DFT results

Ag1 Ca2 Ni3 Sb4 [#115]
functional: r²SCAN+SOC
DOS within ~0.4 eV of E_F: 0.465 states/eV per atom

Cs2 Ge1 S1 Te2 [#12]
functional: r²SCAN+rVV10
shortest Ge–S distance: 2.31 Å
shortest Ge–Te distance: 2.52 Å
shortest Cs–Te distance: 3.70 Å

titanium oxide sulfate [#62], O-site vacancy, Wyckoff position 4a (0, 0, 0)
functional: r²SCAN with HSE06 band edges
remark: further charges may be stable; The perfect crystal gains by a distortion that a defect or a carrier set off in another calculation, so it is probably unstable at 0 K, and these numbers are for the undistorted form
unpaired electron count at charge +2: 0.00
unpaired electron count at charge +1: 1

Co1 Ru1 Sc4 [#123]
functional: PBEsol
formation energy per atom: -0.34 eV atom⁻¹

Ca2 Pd3 Sn2 [#160]
functional: PBEsol
DOS within ~0.2 eV of E_F: 0.559 states/eV per atom
G_Hill: 29.57 GPa
VRH Young's modulus: 78.78 GPa
elastic constant C11: 124.3 GPa
elastic constant C12: 72.35 GPa
elastic constant C13: 53.99 GPa

Ag2 Cd1 Si1 Te4 [#121], P substitutional on Si, at the defect's most favorable μ limit
functional: r²SCAN+rVV10 with HSE06 band edges
defect formation energy E^f for a mid-gap Fermi level: 1.33 eV

HfGeO4 [I41/a]
functional: HSE06
theoretical energy gap: 6.21 eV

TiZrSnS6 [Cm], +0.8% biaxial strain in the (001) plane
functional: MACE-MPA-0+D3(BJ) (machine-learned potential)
volume per atom: 21.3 Å³ per atom